At the r2SCAN level, Sr2PtN2 (I4/mmm) shows a mean on-site interatomic force constant (IFC) for Sr of 95 N/m, a mean on-site interatomic force constant (IFC) for Pt of 269 N/m and a mean on-site interatomic force constant (IFC) for N of 171 N/m. According to MACE-MPA-0 (machine-learned potential), CuNi2Co3 (P4/mmm) has an isotropic shear modulus μ (Hill approximation) of 97.69 GPa, an E_Hill of 252.9 GPa, an elastic stiffness constant C11 of 363.9 GPa, an elastic stiffness constant C12 of 94.69 GPa, an elastic stiffness constant C13 of 156.6 GPa and an elastic stiffness constant C33 of 300.8 GPa. According to r2SCAN+rVV10, Li2Ba2SbP (P-6m2) has a n(Ba 5p) per atom summed over filled states of 6.0, a DOS-weighted average of E − E_VBM over occupied Ba 5p states of -13.30 eV, a n(Sb 5s) per atom summed over filled states of 1.7, a DOS-weighted average of E − E_VBM over occupied Sb 5s states of -8.03 eV, a n(Sb 5p) per atom summed over filled states of 5.0 and a DOS-weighted average of E − E_VBM over occupied Sb 5p states of -1.18 eV. According to r2SCAN, Pb2ZrNbO6 (R3m) has a ΔEf of -2.4 eV atom⁻¹. According to r2SCAN, Sc3Co2Si3 (Cmcm) has a pressure derivative of the highest mode frequency of 4.1 cm-1/GPa, a Grüneisen constant of the highest-frequency vibration of 1.26, a minimum mode Grüneisen parameter γ_min (ω ≥ 50 cm-1) of 0.1 and a bulk modulus B of 126 GPa. At the r2SCAN level, CaY2Al (Immm) shows a real dielectric function ε1(633 nm) of 0.26 and a dielectric loss factor ε″ at 633 nm wavelength of 15. At the HSE06 level, TiNb3C3 (R3m) shows an average DOS within approximately ±0.2 eV of the Fermi level of 0.468 states/eV per atom. At the r2SCAN+U+rVV10 level, MgMn2I6 (C2/m) shows a calculated Eg (monolayer) of 3.01 eV, a calculated Eg,dir (monolayer) of 3.02 eV and a calculated monolayer bandgap with SOC of 2.89 eV. According to HSE03, a sheet of MnSeTe (two layers, parallel, Se over Se) (remark: doubtful) has an electron work function of 4.9 eV. At the PBEsol level, ordered Mg0.5Cd0.5Te (P-6m2) (SL with (m, n) = (4, 4)) shows a cell volume per atom of 27 A^3/atom. At the HSE06 level, ordered CoSi0.5Ge0.5 (C2/m) (SL with (m, n) = (2, 2)) shows an average DOS within approximately ±0.4 eV of the Fermi level of 0.327 states/eV per atom. At the r2SCAN+rVV10 level, ZrSn2Se4 (Pbam) (spin polarisation off) shows a density of 5.10 g cm⁻³ and a cohesion energy of 4.27 eV atom⁻¹. According to HSE06, Na2HgGeTeSSe2 (P1) has a calculated bandgap energy of 1.1 eV. At the r2SCAN+U level, Na2CaUF8 (I-4m2) shows a spontaneous magnetization of 0.14 T. At the TASK level, cadmium metaborate (CdB2O4) (I4/m) shows a directional harmonic mean hole mass ⟨1/mh*⟩⁻¹ of 1.981 m₀. According to r2SCAN, LaAgGa5 (P4/mmm) has a ΔEf of -0.3 eV atom⁻¹.